crystal; symmetry; theory; theoretical electronic band gap [eV]
Ti3Mn2H2; #139; DFT-PBEsol; 0.00
WPt2S3Se3; #8; DFT-HSE06; 0.00